* NiAs-type CrTe: DFT (PBE) volumetric mass density 6.43 g/cm³, decomposition energy ΔE$_{d}$ (compound minus competing phases) 153 meV/atom, cohesive energy per atom 3.28 eV per atom, density of states at the Fermi energy 0.46 per eV per atom
* NiCo3O4 in Pmn21: r2SCAN+U volumetric mass density 5.25 g/cm³, decomposition energy ΔE$_{d}$ (compound minus competing phases) 80 meV/atom
* tetragonal AcMgSnH in P4/nmm: r2SCAN+rVV10 volumetric mass density 6.78 g/cm³, cohesive energy per atom 3.60 eV per atom, density of states at the Fermi energy 0.031 per eV per atom
* LuB2C in Pbam: r2SCAN meta-GGA volumetric mass density 8.59 g/cm³, decomposition energy ΔE$_{d}$ (compound minus competing phases) -27 meV/atom, cohesive energy per atom 6.71 eV per atom, density of states at the Fermi energy 0.18 per eV per atom